Simulation summary

## Ba3TiGe2O9 (C2/c)
r2SCAN+rVV10 results
crystal density: 4.54 g/cc
energy relative to competing phases: 48 meV/atom
atomization energy per atom: 5.83 eV atom⁻¹

## TiCl₃ (Cmcm)
PBE results
crystal density: 2.07 g/cc
energy relative to competing phases: 84 meV/atom
atomization energy per atom: 3.98 eV atom⁻¹
DOS at the Fermi level: 0.78 per eV per atom
expt.: TiCl3 (phase not stated): density = 2.656 g/cm³ (298 K), cohesive energy = 3.93 eV per atom (heats of formation)